Formula	Space group	Method	Result	measured
Cs2Sr2SbP	P4mm	r2SCAN+rVV10	energy above hull 20 meV/atom; cohesive energy 2.92 eV/atom; density 3.86 g/cm³; formation energy with spin-orbit coupling -0.954 eV/atom	-
Br₄Cl₄Hg₂PdRb₂	#12	r2SCAN+rVV10	energy above hull 0.0 meV/atom; cohesive energy 2.62 eV/atom; density 5.07 g/cm³; formation energy with spin-orbit coupling -1.170 eV/atom	-
BaO₁₈V₁₃	#2	r2SCAN+U	energy above hull 0.0 meV/atom; density 5.25 g/cm³	-
HfTe₅	#8	r2SCAN+rVV10	energy above hull 40 meV/atom; cohesive energy 3.66 eV/atom; density 6.97 g/cm³; formation energy with spin-orbit coupling -0.457 eV/atom	HfTe5 (Cmcm): density 6.806 g/cm³ (298 K, pycnometry)
AlH₆LiNa₂	#148	r²SCAN	energy above hull 0.0 meV/atom; cohesive energy 2.44 eV/atom; density 1.47 g/cm³	AlH6LiNa2 (Fm-3m): density 1.405 g/cm³
Mg₄N₁₂P₆Se	#217	r²SCAN	energy above hull 0.0 meV/atom; cohesive energy 4.79 eV/atom; density 3.04 g/cm³	-
MgCd4O5	I-4	r²SCAN	energy above hull 102 meV/atom; cohesive energy 3.52 eV/atom; density 6.02 g/cm³	-
18H-SiC	P3m1	r²SCAN	energy above hull 0.0 meV/atom; cohesive energy 6.44 eV/atom; density 3.22 g/cm³	SiC (4H, P63mc): density 3.21 g/cm³; SiC (β (cubic), F-43m): cohesive energy 6.34 eV per atom
AgPt₄Pu	#216	r²SCAN	energy above hull 0.0 meV/atom; cohesive energy 5.48 eV/atom; density 17.39 g/cm³; formation energy with spin-orbit coupling -0.674 eV/atom	-
AlBa₂SbTe₅	#62	r2SCAN+rVV10	energy above hull 0.0 meV/atom; cohesive energy 3.79 eV/atom; density 5.41 g/cm³; formation energy with spin-orbit coupling -1.164 eV/atom	-
Np₂O₂S	#164	r²SCAN	energy above hull 0.0 meV/atom; cohesive energy 6.62 eV/atom; density 9.79 g/cm³; formation energy with spin-orbit coupling -3.079 eV/atom	-
CoF₆LiMg	#102	r2SCAN+U	energy above hull 5 meV/atom; density 3.56 g/cm³	-
BaBi₂Mg₂	#164	r2SCAN+rVV10	energy above hull 0.0 meV/atom; cohesive energy 2.98 eV/atom; density 5.93 g/cm³; formation energy with spin-orbit coupling -0.767 eV/atom	density 5.95 g/cm³ (Al2CaSi2 type, X-ray density)
BrCl₂InMn	#11	r2SCAN+U+rVV10	energy above hull 71 meV/atom; density 3.73 g/cm³	-
LiMnRbTe₂	#119	r2SCAN+rVV10	energy above hull 0.0 meV/atom; cohesive energy 3.24 eV/atom; density 4.44 g/cm³; formation energy with spin-orbit coupling -1.052 eV/atom	-
CaCe2PN5	I4/mcm	r²SCAN	energy above hull 25 meV/atom; cohesive energy 5.56 eV/atom; density 5.98 g/cm³	-
CsKO₃Sn	#63	r²SCAN	energy above hull 7 meV/atom; cohesive energy 3.99 eV/atom; density 4.73 g/cm³; formation energy with spin-orbit coupling -1.771 eV/atom	-
Cl₃Cu₃GdH₆O₆	#164	r2SCAN+U	energy above hull 0.0 meV/atom; density 4.10 g/cm³	-
BaCe2MnN4	Cmcm	r²SCAN	energy above hull 20 meV/atom; cohesive energy 5.34 eV/atom; density 6.68 g/cm³	-
BiNi2FeO6	R3	r2SCAN+U	energy above hull 26 meV/atom; density 7.23 g/cm³; formation energy with spin-orbit coupling -1.221 eV/atom	-
BeGeSb₂	#122	r2SCAN+rVV10	energy above hull 15 meV/atom; cohesive energy 3.37 eV/atom; density 5.38 g/cm³; formation energy with spin-orbit coupling 0.016 eV/atom	-
KNa2HgF8	P2/m	r²SCAN	energy above hull 26 meV/atom; cohesive energy 2.82 eV/atom; density 3.88 g/cm³; formation energy with spin-orbit coupling -1.954 eV/atom	-
Ca₂Cl₈FePb	#10	r2SCAN+U+rVV10	energy above hull 46 meV/atom; density 3.27 g/cm³; formation energy with spin-orbit coupling -1.945 eV/atom	-
FeN	#59	r²SCAN	energy above hull 96 meV/atom; cohesive energy 4.78 eV/atom; density 4.94 g/cm³	-